Computed values

crystal  symmetry  method  magnetic moment [μB per atom]
Li3CuFe2O6  C2/m  r2SCAN+U  0.00